DFT results

Yb2Ti2O5Se2 (#12) | DFT-r2SCAN | M_tot 0.00 μB per formula unit
ThPH (#194) | DFT (LDA) | M_tot 0.00 μB per formula unit
Hf2GeO6 (P-31c) | DFT-r2SCAN | M_tot 0.00 μB per formula unit
Sr2ScNbO6 (P21/c) | DFT-HSE06 | M_tot 0.00 μB per formula unit
KAu2Tl (#225) | DFT-PBE | M_tot 0.00 μB per formula unit
Rh4Zn2TlSn (#123) | DFT-r2SCAN | M_tot 0.00 μB per formula unit
TbTlSe2 (R-3m) | PBEsol+U (remark: other calculations of this phase find no net moment) | M_tot 5.96 μB per formula unit
Ti6IrPb (Pm-3) | DFT-r2SCAN | M_tot 0.00 μB per formula unit